Calculated properties

1. P-4m2 CdZnTe2(001) [zincblende (100)] covered by R-3m silver indium oxide (01-12): r2SCAN+rVV10 work of separation 0.78 J m-2, shortest interfacial contact distance 1.97 Å, interface dipole potential step ΔV -0.16 eV
2. K2CaSn2S4 [C2/m], (010) surface, 8.1 Å film: PBEsol surface energy per unit area 0.4 J m-2
3. Cd3MnBr8 [R-3m]: r2SCAN+U+rVV10 in-plane electron effective mass m*ab 0.30 m0, electron effective mass along the c axis 0.35 m0
4. Y4SnTe2Se [P2/m]: r2SCAN+rVV10 real part of the dielectric function at 633 nm 4.5, ε2 at 633 nm 7.5
5. HfZrCN [P3m1], (11-20) surface, 6.4 Å film: r2SCAN+SOC (remark: doubtful: it includes the strain energy of another functional's geometry) surface energy per unit area 2.9 J m-2
6. (001)-oriented MgMo2O5 surface [Cmcm], outermost layer O, subsurface Mo, from the bulk band edges: r2SCAN+U surface IP 5.6 eV
7. ordered Mg0.8Hg0.2S [I-4]: r2SCAN volume 23 A^3/atom
8. RbLiBeF4 [P6_3]: r2SCAN absolute value of eQV_zz/h at the lithium nucleus 0.042 MHz, highest Li NQR frequency 0.021 MHz, electric field gradient Vzz at Be 0.048 ×10²¹ V/m², asymmetry parameter of the electric field gradient at Be 0.00, absolute value of eQV_zz/h at the beryllium nucleus 0.061 MHz, highest Be NQR frequency 0.030 MHz
9. MgZrIrIn [F-43m], Ge incorporated on the In sublattice (GeIn), at the allowed chemical potentials that minimize its formation energy: r2SCAN with HSE06 band edges formation energy E_f of the defect with charge +1 for a Fermi level at the top of the valence band 0.34 eV, formation energy E_f of the defect with charge 0 for a Fermi level at the top of the valence band 1.44 eV
10. Tl9InTe6 [I4/m]: r2SCAN+rVV10 incompressibility 29 GPa
11. SrIrIO6 [P312]: r2SCAN electron density-of-states effective mass 1.3 m0, effective conduction band density of states (300 K) 3.7e+19 cm⁻³, splitting between the lowest and second-lowest conduction bands 2.05 eV, hole mass 5.9 m0, density-of-states mass md* for holes 10 m0, valence band effective density of states Nv at 300 K 8.4e+20 cm⁻³
12. Rb2CaThSe4 [P2/m]: r2SCAN+rVV10 shifted to the HSE06 gap refractive index at 34° from [001] at a wavelength of 589 nm 2.25, RI at 589 nm (along b) 2.37, n(589 nm) at 17° from the a axis 2.38
13. Nb2Al [I4/mmm], on the lattice of Nb2In: r2SCAN average nearest-neighbour interatomic distance 2.895 Å, Al-site bond length averaged over the 10 nearest neighbours 3.002 Å
14. LaPtAg2 [Cmcm]: r2SCAN incompressibility 93 GPa
15. ZnMnF4 [C2/c]: r2SCAN+U C44 30.9 GPa, C55 43.1 GPa, C66 7.8 GPa, C15 8.2 GPa, C25 -4.5 GPa, C35 -10.1 GPa
16. ordered Ta0.25Nb0.75Ir [Pmma]: r2SCAN per-atom electron population of the occupied Ta(5d) states 3.9, centre of gravity of the occupied Ta 5d states with respect to the Fermi energy -2.82 eV, per-atom electron population of the occupied Nb(4d) states 4.2, centre of gravity of the occupied Nb 4d states with respect to the Fermi energy -2.76 eV, per-atom electron population of the occupied Ir(5d) states 7.9, centre of gravity of the occupied Ir 5d states with respect to the Fermi energy -3.31 eV